{"compound": "monoclinic Tl₂MnTi₂S₆", "space_group": "C2/m", "method": "r2SCAN shifted to the HSE06 gap", "calculated absorption onset energy minus bandgap [eV]": 0.19, "absorption threshold for vertical transitions at α = 10 μm⁻¹ [eV]": 1.46, "direct contribution to the absorption coefficient at 589 nm [per μm]": 16, "ideal solar conversion efficiency of a 0.5 micron thick PV cell without phonon-assisted absorption [%]": 27.2}
{"compound": "orthorhombic SrTmCuSe₃", "space_group": "Cmcm", "method": "r2SCAN shifted to the HSE06 gap", "remark": "4f levels left out", "calculated absorption onset energy minus bandgap [eV]": 0.76, "absorption threshold for vertical transitions at α = 10 μm⁻¹ [eV]": 3.68, "direct contribution to the absorption coefficient at 589 nm [per μm]": 0.00, "ideal solar conversion efficiency of a 0.5 micron thick PV cell without phonon-assisted absorption [%]": 8.6}
{"compound": "orthorhombic BaSc₂Te₄", "space_group": "Cmcm", "method": "r2SCAN+rVV10 shifted to the HSE06 gap", "calculated absorption onset energy minus bandgap [eV]": 0.60, "absorption threshold for vertical transitions at α = 10 μm⁻¹ [eV]": 2.18, "direct contribution to the absorption coefficient at 589 nm [per μm]": 7.2, "ideal solar conversion efficiency of a 0.5 micron thick PV cell without phonon-assisted absorption [%]": 14.6}
{"compound": "Ga2AlTe3", "space_group": "C2/m", "method": "r2SCAN+rVV10 shifted to the HSE06 gap", "calculated absorption onset energy minus bandgap [eV]": 0.33, "absorption threshold for vertical transitions at α = 10 μm⁻¹ [eV]": 2.77, "direct contribution to the absorption coefficient at 589 nm [per μm]": 1.5, "ideal solar conversion efficiency of a 0.5 micron thick PV cell without phonon-assisted absorption [%]": 22.6}
{"compound": "tetragonal RbInSnCl₄", "space_group": "I4mm", "method": "r2SCAN+rVV10 shifted to the HSE06 gap", "calculated absorption onset energy minus bandgap [eV]": 0.00, "direct contribution to the absorption coefficient at 589 nm [per μm]": 9.2, "ideal solar conversion efficiency of a 0.5 micron thick PV cell without phonon-assisted absorption [%]": 21.4}
{"compound": "monoclinic V(SH)S", "space_group": "P2₁/m", "method": "r2SCAN+rVV10 shifted to the HSE06 gap", "calculated absorption onset energy minus bandgap [eV]": 0.09, "absorption threshold for vertical transitions at α = 10 μm⁻¹ [eV]": 2.12, "direct contribution to the absorption coefficient at 589 nm [per μm]": 8.6, "ideal solar conversion efficiency of a 0.5 micron thick PV cell without phonon-assisted absorption [%]": 26.7}
{"compound": "monoclinic MgV₃O₈", "space_group": "Cm", "method": "r2SCAN+U shifted to the HSE06 gap", "calculated absorption onset energy minus bandgap [eV]": 0.14, "absorption threshold for vertical transitions at α = 10 μm⁻¹ [eV]": 1.97, "ideal solar conversion efficiency of a 0.5 micron thick PV cell without phonon-assisted absorption [%]": 21.9}
{"compound": "orthorhombic Mn₂OF₃", "space_group": "Cmcm", "method": "r2SCAN+U shifted to the HSE06 gap", "calculated absorption onset energy minus bandgap [eV]": 0.18, "absorption threshold for vertical transitions at α = 10 μm⁻¹ [eV]": 2.00, "direct contribution to the absorption coefficient at 589 nm [per μm]": 34, "ideal solar conversion efficiency of a 0.5 micron thick PV cell without phonon-assisted absorption [%]": 25.2}